First-principles data

Crystal & Space group & Case & Theory & Result & expt. \\
\hline
monoclinic IrLa4SeTe2 & P2/m & - & r2SCAN+rVV10 & occupation n_5s per Te atom 1.6; Te 5s-band center vs. E_F (occupied states) -11.72 eV; occupation n_5p per Te atom 4.4; Te 5p-band center vs. E_F (occupied states) -3.41 eV; occupation n_4p per Se atom 4.5; Se 4p-band center vs. E_F (occupied states) -4.19 eV & - \\
Sc2Co5Zn5 & Pmmm & - & r²SCAN & Drude plasma frequency 4.04 eV; Fermi velocity v_F (rms) 4.33 ×10⁵ m/s; ρ_0λ product 15.2 ×10⁻¹⁶ Ω m²; smallest intraband plasma frequency 3.02 eV; plasma frequency along the direction where it is highest 5.20 eV; ρλ along the most favorable axis 10.4 ×10⁻¹⁶ Ω m² & - \\
γ-Si3N4 & Fd-3m & (111) surface, ending in half a plane of Si over Si and 4 N & r²SCAN & specific surface energy 3.89 J m⁻² & Si3N4 (phase not stated): mean surface energy = 1.8 J/m² (clean powder) \\
monoclinic AsS3Te & P2_1/c & - & r2SCAN+rVV10 & E_above_hull 113 meV/atom; cohesive energy E_c 2.93 eV per atom; mass per unit volume 3.75 g/cm^3; formation energy with SOC 0.032 eV per atom & - \\